monoclinic Ni3PtGe4 (Pm, No. 6)
functional: r²SCAN
average net Bader charge per Ni atom: -0.11 e
average net Bader charge per Pt atom: -0.80 e
average net Bader charge per Ge atom: 0.28 e

CuF2 (Pnma)
functional: r2SCAN+U
average net Bader charge per Cu atom: 1.46 e
average net Bader charge per F atom: -0.73 e

Pt2Sn5 (R-3m)
functional: r²SCAN
average net Bader charge per Pt atom: -1.23 e
average net Bader charge per Sn atom: 0.49 e

triclinic AgZnF5 (P-1, No. 2)
functional: r²SCAN
average net Bader charge per Ag atom: 1.56 e
average net Bader charge per Zn atom: 1.59 e
average net Bader charge per F atom: -0.63 e